Simulation summary

Cd2TeSe (Cm) by PBEsol -> mean Gruneisen parameter ⟨γ⟩ (300 K) 0.363, Cp(300 K) 97.00 J/(mol K), standard entropy at 298.15 K 183.32 J/(mol K)
HgCdS2 (P-4m2) by PBEsol -> mean Gruneisen parameter ⟨γ⟩ (300 K) 0.374, Cp(300 K) 93.32 J/(mol K), standard entropy at 298.15 K 159.68 J/(mol K)